Crystal & Symmetry & Functional & Result \\
\hline
ZnAl & R-3m & DFT-r2SCAN & volume of the conventional unit cell (hexagonal axes, 6 atoms) 91.56 Å³ \\
cubic BaSnO3 & - & WC & volume of the conventional unit cell (5 atoms) 71.76 Å³ \\
LaRh2Si2N & I4/mmm & DFT (LDA) & volume of the conventional unit cell (12 atoms) 184.4 Å³ \\
YSe2F & P21/c & r2SCAN+rVV10 & volume of the conventional unit cell 371.5 Å³; number of formula units Z 4 \\
K2Li2CuPdS4 & Cm & DFT-PBEsol & volume of the conventional unit cell (20 atoms) 421.3 Å³ \\
TaMo & P4/nmm & MS2 & volume of the conventional unit cell (4 atoms) 65.89 Å³ \\
CsAgF6 & R-3m & r2SCAN+rVV10 & volume of the conventional unit cell (hexagonal axes) 416.6 Å³; number of atoms in the cell 24 \\
KAu2Cd3Sb & P4/nmm & r2SCAN+rVV10 & volume of the conventional unit cell (Z = 2) 332.8 Å³ \\
Al2SbAs & P-4m2 & MACE-MPA-0 (machine-learned potential) & volume of the conventional unit cell 105.4 Å³; number of formula units Z 1 \\
Hf3VCN2 & I4mm & MACE-MPA-0 (machine-learned potential) & volume of the conventional unit cell 176.8 Å³; number of formula units Z 2; volume per atom 12.63 Å³ \\
Ba3CrO5 & I4/mcm & DFT-r2SCAN & volume of the conventional unit cell (36 atoms) 621.7 Å³; volume per atom 17.27 Å³ \\
SrB6 & Pm-3m & AM05 & volume of the conventional unit cell (7 atoms) 72.93 Å³; volume per atom 10.42 Å³ \\
MnTiF6 & Fm-3m & WC & volume of the conventional unit cell (32 atoms) 496.2 Å³; volume per atom 15.51 Å³ \\
Cu2GaAlO4 & P-3m1 & DFT-r2SCAN & volume of the conventional unit cell (8 atoms) 83.12 Å³ \\
NiSc & Pm-3m & DFT (LDA) & volume of the conventional unit cell (Z = 1) 29.27 Å³ \\
RuFe2 & Fmmm & PET-OMat-S (machine-learned potential) & volume of the conventional unit cell (12 atoms) 153.0 Å³ \\
LiWO2 & R-3m & AM05 & volume of the conventional unit cell (hexagonal axes) 107.9 Å³; number of formula units Z 3 \\
In3Al5O12 & Ia-3d & DFT-r2SCAN & volume of the conventional unit cell (160 atoms) 1656 Å³ \\
AuTe2I & Pmma & DFT-PBE & volume of the conventional unit cell 258.8 Å³; number of formula units Z 2 \\
NaSnF2Cl & P21/m & PET-MAD-S 1.6 (machine-learned potential) & volume of the conventional unit cell 191.7 Å³; number of atoms in the cell 10 \\
RbNbTe2 & P63/mmc & r2SCAN+rVV10 & volume of the conventional unit cell (8 atoms) 233.4 Å³ \\
ordered Ga0.6Al0.4Sb & Imm2 & PET-OMat-S (machine-learned potential) & volume of the conventional unit cell 602.1 Å³; number of atoms in the cell 20; volume per atom 30.10 Å³ \\
SrAu5 & P6/mmm & vdW-DF2 & volume of the conventional unit cell 147.3 Å³; number of formula units Z 1 \\
ZrVAg & P4/nmm & DFT-PBEsol & volume of the conventional unit cell (Z = 2) 103.4 Å³; volume per atom 17.24 Å³ \\
TaVGe & Imma & PET-OMat-S (machine-learned potential) & volume of the conventional unit cell (12 atoms) 183.9 Å³ \\
NaWO3 & Pm-3m & PW91 & volume of the conventional unit cell 60.02 Å³; number of atoms in the cell 5 \\
hexagonal VB2 & - & PET-MAD-S 1.6 (machine-learned potential) & volume of the conventional unit cell 23.16 Å³; number of atoms in the cell 3 \\
HfNbS4 & P-4m2 & DFT-PBEsol & volume of the conventional unit cell 112.5 Å³; number of formula units Z 1 \\
Mg2Cd5Te7 & Imm2 & vdW-DF2 & volume of the conventional unit cell (Z = 2) 1057 Å³; volume per atom 37.75 Å³ \\
rock-salt ZrN & Fm-3m & DFT-PBEsol & volume of the conventional unit cell 94.49 Å³; number of atoms in the cell 8 \\
olivine-type CaYGaO4 & Pnma & DFT-r2SCAN & volume of the conventional unit cell 393.7 Å³; number of atoms in the cell 28; volume per atom 14.06 Å³ \\
Cd4N2BrI & R-3m & DFT-HSE06 & volume of the conventional unit cell (hexagonal axes) 470.5 Å³; number of formula units Z 3; volume per atom 19.61 Å³ \\